Simulation summary

rhombohedral Ca1 Se1 Sr1 Te1 (R3m), N_Te by r2SCAN+rVV10 with HSE06 band edges (remark: further charges may be stable) => no. of unpaired electrons for defect charge 0 1, no. of unpaired electrons for defect charge -1 0.00
trigonal Au3 Rb1 S2 (P3̄m1) by HSE06 => formation energy per atom -0.53 eV atom⁻¹
tetragonal Mn1 O4 Sn1 Zn1 (P4₁22) by r2SCAN+U => Sn–O nearest-neighbor distance 1.98 Å, Zn–O nearest-neighbor distance 2.11 Å, Mn–O nearest-neighbor distance 2.16 Å
monoclinic O4 Rb4 Th1 (C2/m) by r²SCAN => energy separation between the two highest valence bands 0.27 eV
zinc-blende silicon carbide, Mnᵢ, under the most favorable growth conditions for the defect by r2SCAN with HSE06 band edges (remark: further charges may be stable) => formation energy in the +3 charge state with the Fermi level at the valence band maximum 2.63 eV, formation energy in the +2 charge state with the Fermi level at the valence band maximum 2.42 eV, formation energy in the +1 charge state with the Fermi level at the valence band maximum 3.77 eV, formation energy in the 0 charge state with the Fermi level at the valence band maximum 5.96 eV
melt-quenched amorphous Si₀.₈₆B₀.₁₄O₀.₂₉₁N₁.₀₉₃ by r2SCAN+rVV10 (remark: a learned potential made the glass) => harmonic phonon specific heat at 100 K 0.171 kJ/(kg K), harmonic phonon specific heat at 150 K 0.323 kJ/(kg K), harmonic phonon specific heat at 200 K 0.467 kJ/(kg K), harmonic phonon specific heat at 250 K 0.595 kJ/(kg K), harmonic phonon specific heat at room temperature 0.704 kJ/(kg K), harmonic phonon specific heat at 400 K 0.873 kJ/(kg K)
Sc4PdPt2Zn (R-3m) by r²SCAN => colour parameter L* 67, a* value 9, CIELAB b* 17, C* (CIELAB color) 19
cubic Co1 Rh7 (Fm3̄m) by HSE06 (remark: not the ground state) => density of states N(E) averaged over approximately E_F ± 0.2 eV 0.675 states/eV per atom, degree of spin polarisation around E_F 4.83 %, isotropic shear modulus μ (Hill approximation) 153.1 GPa, Hill-averaged Young's modulus 384.5 GPa, elastic modulus C11 410.7 GPa, elastic modulus C12 188.2 GPa